Calculated properties

crystal, space group, functional, result
Y2IrB6, Pbam, r2SCAN, ρλ along the worst axis 40.4 ×10⁻¹⁶ Ω m²
BaY2Ag3, P4/mmm, r2SCAN, ρλ along the worst axis 31.0 ×10⁻¹⁶ Ω m²
Cu3Cr4S8, R3m, r2SCAN, ρλ along the worst axis 69.6 ×10⁻¹⁶ Ω m²; spin polarization P of the electric current 89 %
TmCuAl, P-62m, r2SCAN, ρλ along the worst axis 16.1 ×10⁻¹⁶ Ω m²
KGaSb, Pmmn, r2SCAN+rVV10, ρλ along the worst axis 752 ×10⁻¹⁶ Ω m²
Ti3Ir5, Cmmm, r2SCAN, ρλ along the worst axis 17.0 ×10⁻¹⁶ Ω m²
PdPt3Cu6, P21/m, r2SCAN, ρλ along the worst axis 12.3 ×10⁻¹⁶ Ω m²
Zr3AlN, Cmcm, r2SCAN, ρλ along the worst axis 57.2 ×10⁻¹⁶ Ω m²